DFT results

[DFT (PBEsol)] CuAl2-type In₂Cu (I4/mcm): formation energy per atom = -0.01 eV/atom
[r2SCAN+rVV10] MgNaKP (P4/nmm): formation energy per atom = -0.57 eV/atom
[r2SCAN+rVV10] TlHfO2F (Pnma): formation energy per atom = -3.03 eV/atom
[HSE06 hybrid DFT] Al₂LuCs₃O₆ (Fdd2): formation energy per atom = -2.59 eV/atom
[r2SCAN meta-GGA] MnP-type FeP (Pnma): formation energy per atom = -0.45 eV/atom [measured: formation enthalpy = -30 kcal/mol (298 K)]
[r2SCAN+D4] boron fluoride oxide (Pmn2₁): formation energy per atom = -2.74 eV/atom [measured: B3O3F3 (phase not stated): formation enthalpy = -2454 kJ/mol (298.15 K, solution calorimetry)]
[r2SCAN meta-GGA] USr₂N₃Cl (P6₃/mmc): formation energy per atom = -1.75 eV/atom
[r2SCAN meta-GGA] Y₂CoCH₂ (Immm): formation energy per atom = -0.62 eV/atom
[r2SCAN meta-GGA] Cr₂BaAs₂ (I4/mmm): formation energy per atom = -0.74 eV/atom
[r2SCAN meta-GGA] Sn₄Co₄HfPa₃ (P-43m): formation energy per atom = -0.37 eV/atom
[r2SCAN+rVV10] La3GaN (Pm-3m): formation energy per atom = -0.98 eV/atom
[r2SCAN meta-GGA] Pt₂Pr (Fd-3m): formation energy per atom = -1.12 eV/atom